DFT results

Crystal; Space group; Theory; Result
Rh8Mo; I4/mmm, No. 139; PET-OMAD-S (machine-learned potential); "volume of the conventional unit cell 245.4 Å³; number of atoms in the cell 18"
Ir7NiN16; P1, No. 1; HSEsol; volume of the conventional unit cell (Z = 1) 209.8 Å³
PbCsF3; R3c, No. 161; PET-MAD-S 1.6 (machine-learned potential); "volume of the conventional unit cell (hexagonal axes) 663.3 Å³; number of atoms in the cell 30; volume per atom 22.11 Å³"
PdOsRe3Ti5; P4/mmm, No. 123; r2SCAN meta-GGA; "volume of the conventional unit cell 599.2 Å³; number of formula units Z 4"
hexagonal Ge2Bi2Te5; P-3m1, No. 164; DFT-LDA; "volume of the conventional unit cell 267.9 Å³; number of atoms in the cell 9; volume per atom 29.76 Å³"
SbB3N4; Pmm2; GFN1-xTB (tight binding); "volume of the conventional unit cell 106.9 Å³; number of formula units Z 1; volume per atom 13.37 Å³"
Mn2PbF6; P-31m, No. 162; r2SCAN meta-GGA; "volume of the conventional unit cell (Z = 1) 139.0 Å³; volume per atom 15.45 Å³"
TiZrS4; P-3m1, No. 164; PBE+D3(BJ); "volume of the conventional unit cell 119.8 Å³; number of formula units Z 1"
CuIr4Y5; P4/mmm, No. 123; r2SCAN meta-GGA; volume of the conventional unit cell (Z = 1) 201.7 Å³
InSc2S4; C2/m, No. 12; r2SCAN meta-GGA; volume of the conventional unit cell (Z = 4) 635.9 Å³
Sc4ZnAl3; R-3m; r2SCAN meta-GGA; volume of the conventional unit cell (hexagonal axes, Z = 3) 457.0 Å³
InAu2N; P4/mmm; DFT (PBEsol); "volume of the conventional unit cell 88.90 Å³; number of atoms in the cell 4; volume per atom 22.23 Å³"
NdYb2Ag2; P4/mbm; r2SCAN meta-GGA; "volume of the conventional unit cell (Z = 2) 273.2 Å³; volume per atom 27.32 Å³"
Ga6AlN3Sb4; R3m; DFT (PBEsol); "volume of the conventional unit cell (hexagonal axes) 862.0 Å³; number of formula units Z 3; volume per atom 20.52 Å³"
PtTaSe4; P2/m, No. 10; rev-vdW-DF2; volume of the conventional unit cell (6 atoms) 137.7 Å³
Al7Cu; R-3m, No. 166; DFT (PBE); volume of the conventional unit cell (hexagonal axes, Z = 3) 379.8 Å³